Calculated properties

DFT-HSE06 run on Li2CdSiSe3Te [Cm] finished: highest Γ-point phonon frequency of the simulation cell = 436.0 cm-1
EAM (force field) run on hexagonal Al3CoNiW3 [P-62c] finished: highest Γ-point phonon frequency of the simulation cell = 296.4 cm-1, mixing energy relative to W3Co2Al3 and W3Ni2Al3 in the P-62m structure = 0.244 meV/atom